hexagonal CoPtSi (P63/mmc, hexagonal)
functional: DFT (r2SCAN)
unit cell volume (Z = 2): 74.01 Å³
volume per atom: 12.33 Å³